Simulation summary

Sc$_{2}$MoNi$_{9}$ [No. 123] | r2SCAN | electrons per atom (filled shells, Sc 3d): 2.1 | band centre from the Fermi level (filled shells, Sc 3d): -2.83 eV | electrons per atom (filled shells, Mo 4d): 5.4 | band centre from the Fermi level (filled shells, Mo 4d): -3.89 eV | electrons per atom (filled shells, Ni 3d): 8.9 | band centre from the Fermi level (filled shells, Ni 3d): -2.24 eV
Ni$_{2}$RhSe$_{4}$ [No. 74] | r2SCAN | electrons per atom (filled shells, Ni 3d): 8.7 | band centre from the Fermi level (filled shells, Ni 3d): -2.25 eV | electrons per atom (filled shells, Rh 4d): 8.0 | band centre from the Fermi level (filled shells, Rh 4d): -2.87 eV | electrons per atom (filled shells, Se 4p): 4.4 | band centre from the Fermi level (filled shells, Se 4p): -4.00 eV